HSE06 + SOC run on SrNH (Pnma), holes finished: peak relaxation-time-normalized power factor at room temperature = 12 ×10¹⁰ W/(m K² s), peak relaxation-time-normalized power factor at 600 K = 38 ×10¹⁰ W/(m K² s), peak relaxation-time-normalized power factor at 900 K = 61 ×10¹⁰ W/(m K² s)
HSE06 + SOC run on LiY3Si2O8F2 (C2/c), electrons finished: peak relaxation-time-normalized power factor at room temperature = 3.1 ×10¹⁰ W/(m K² s), peak relaxation-time-normalized power factor at 600 K = 6.6 ×10¹⁰ W/(m K² s), peak relaxation-time-normalized power factor at 900 K = 9.0 ×10¹⁰ W/(m K² s)
r²SCAN + SOC run on MgAl2Te4 (I-4), holes finished: peak relaxation-time-normalized power factor at room temperature = 9.2 ×10¹⁰ W/(m K² s), peak relaxation-time-normalized power factor at 600 K = 25 ×10¹⁰ W/(m K² s), peak relaxation-time-normalized power factor at 900 K = 37 ×10¹⁰ W/(m K² s)
HSE06 + SOC run on RhSiTe (No. 14), free holes finished: peak relaxation-time-normalized power factor at room temperature = 26 ×10¹⁰ W/(m K² s), peak relaxation-time-normalized power factor at 600 K = 69 ×10¹⁰ W/(m K² s), peak relaxation-time-normalized power factor at 900 K = 100 ×10¹⁰ W/(m K² s)
HSE06 + SOC run on ordered Ga₀.₅Al₀.₅O (No. 166), electron transport finished: peak relaxation-time-normalized power factor at room temperature = 30 ×10¹⁰ W/(m K² s), peak relaxation-time-normalized power factor at 600 K = 75 ×10¹⁰ W/(m K² s), peak relaxation-time-normalized power factor at 900 K = 140 ×10¹⁰ W/(m K² s)
r²SCAN + SOC run on distorted perovskite strontium hafnium sulfide, free holes finished: peak τ-scaled power factor σS²/τ at room temperature under the constraint abs(S) ≥ 100 μV K⁻¹ = 4.7 ×10¹⁰ W/(m K² s)
HSE06 + SOC run on laitakarite (Bi4Se3) (R-3m), electrons finished: peak relaxation-time-normalized power factor at room temperature = 12 ×10¹⁰ W/(m K² s), peak relaxation-time-normalized power factor at 600 K = 30 ×10¹⁰ W/(m K² s), peak relaxation-time-normalized power factor at 900 K = 42 ×10¹⁰ W/(m K² s)
HSE06 + SOC run on zinc triflate (No. 148), free holes finished: peak relaxation-time-normalized power factor at room temperature = 20 ×10¹⁰ W/(m K² s), peak relaxation-time-normalized power factor at 600 K = 28 ×10¹⁰ W/(m K² s), peak relaxation-time-normalized power factor at 900 K = 33 ×10¹⁰ W/(m K² s)
HSE06 + SOC run on Mg₃Sr₄F₁₄ (No. 189), free holes (remark: The holes are so heavy that they may hop rather than move in bands, which the calculation assumes) finished: peak relaxation-time-normalized power factor at room temperature = 6.0 ×10¹⁰ W/(m K² s), peak relaxation-time-normalized power factor at 600 K = 7.3 ×10¹⁰ W/(m K² s), peak relaxation-time-normalized power factor at 900 K = 7.4 ×10¹⁰ W/(m K² s)
r²SCAN + SOC run on CsH2PO2 (Pnma), holes (remark: The holes are so heavy that they may hop rather than move in bands, which the calculation assumes) finished: peak relaxation-time-normalized power factor at room temperature = 10 ×10¹⁰ W/(m K² s)
HSE06 + SOC run on Mg₂AsN₃ (No. 36), free holes finished: peak τ-scaled power factor σS²/τ at room temperature under the constraint abs(S) ≥ 100 μV K⁻¹ = 20 ×10¹⁰ W/(m K² s)
HSE06 + SOC run on Ca₄SbPO (No. 107), free holes finished: peak τ-scaled power factor σS²/τ at room temperature under the constraint abs(S) ≥ 100 μV K⁻¹ = 4.3 ×10¹⁰ W/(m K² s), peak τ-scaled power factor σS²/τ at 600 K under the constraint abs(S) ≥ 100 μV K⁻¹ = 21 ×10¹⁰ W/(m K² s)
r²SCAN + SOC run on PdK₂H₄ (No. 139), electron transport finished: peak τ-scaled power factor σS²/τ at room temperature under the constraint abs(S) ≥ 100 μV K⁻¹ = 8.9 ×10¹⁰ W/(m K² s)
HSE06 + SOC run on MgSrBaAsP (No. 36), electron transport finished: peak τ-scaled power factor σS²/τ at room temperature under the constraint abs(S) ≥ 100 μV K⁻¹ = 3.5 ×10¹⁰ W/(m K² s), peak τ-scaled power factor σS²/τ at 600 K under the constraint abs(S) ≥ 100 μV K⁻¹ = 9.6 ×10¹⁰ W/(m K² s), peak τ-scaled power factor σS²/τ at 900 K under the constraint abs(S) ≥ 100 μV K⁻¹ = 26 ×10¹⁰ W/(m K² s)
HSE06 + SOC run on InSbTe₃ (No. 160), electron transport finished: peak relaxation-time-normalized power factor at room temperature = 19 ×10¹⁰ W/(m K² s), peak relaxation-time-normalized power factor at 600 K = 57 ×10¹⁰ W/(m K² s), peak relaxation-time-normalized power factor at 900 K = 93 ×10¹⁰ W/(m K² s)
r²SCAN + SOC run on VInMg₂N₄ (No. 31), electron transport finished: peak relaxation-time-normalized power factor at room temperature = 21 ×10¹⁰ W/(m K² s), peak relaxation-time-normalized power factor at 600 K = 32 ×10¹⁰ W/(m K² s), peak relaxation-time-normalized power factor at 900 K = 34 ×10¹⁰ W/(m K² s)